DFT results

| Crystal | Space group | Case | Theory | Remark | Result |
|---|---|---|---|---|---|
| YAgMo2O8 (silver yttrium double molybdate) | C2/m | - | r2SCAN meta-GGA | - | bulk over shear modulus 3.03; longitudinal sound speed 5.27 km/s; transverse sound speed 2.52 km/s; mean sound speed 2.84 km/s; Debye temperature 363 K; minimum lattice thermal conductivity 1.1 W/(m K) |
| Na4OI2 | I4/mmm | holes | HSE06 with spin–orbit coupling | - | Seebeck coefficient at 300 K (doping 1e+18 per cm³) 675 μV/K; Seebeck coefficient at 300 K (doping 1e+19 per cm³) 478 μV/K; Seebeck coefficient at 300 K (doping 1e+20 per cm³) 289 μV/K; Seebeck coefficient at 300 K (doping 1e+21 per cm³) 136 μV/K |
| Gd2OS2 | P21/c | at 300 K | r2SCAN meta-GGA | - | frequency below which heat is carried (50%) 43 cm-1; frequency below which heat is carried (90%) 127 cm-1 |
| VU2Tl3S6 | C2/m | - | r2SCAN meta-GGA | - | magnetic moment 0.7 μB per atom |
| K2Si4O9 (potassium tetrasilicate) | P-1 | - | r2SCAN meta-GGA | - | electron effective mass 0.55 electron masses |
| Ir(001) deposited on Li3PO4(110) (lithiophosphate structure) | - | - | r2SCAN+rVV10 with HSE06 band edges | - | electron barrier 4.86 eV |
| PdRbPS4 | I4/mcm | - | r2SCAN+rVV10 shifted to the HSE06 gap | - | calculated onset above band gap 0.62 eV; onset of direct absorption at 10 per μm 3.36 eV; direct absorption at 589 nm 0.00 per μm; efficiency of an ideal solar cell 0.5 μm thick by direct absorption 2.7 % |
| Sn3Au2 | P63/mmc | - | rev-vdW-DF2 | doubtful: it includes the strain energy of another functional's geometry | formation energy -0.1 eV per atom |
| WTiN2 | P4/mmm | - | r2SCAN meta-GGA | - | density 11.01 g/cm³; cohesive energy 6.45 eV/atom; states at Fermi level 0.50 per eV per atom |
| ZnBaTe2O7 | Ama2 | - | r2SCAN meta-GGA | - | largest Pockels coefficient 1.32 pm/V; largest n3r 10.5 pm/V; largest n3r over the permittivity along the field 0.55 pm/V |
| Ga7AuGd8O24(0 1 1) | P-1 | - | r2SCAN meta-GGA | - | surface energy 1.3 J/m² |
| PaNiRbTe3 | P21/m | - | r2SCAN+rVV10 | - | site moments (Ni) -0.22 μB; site moments (Pa) 0.30 μB |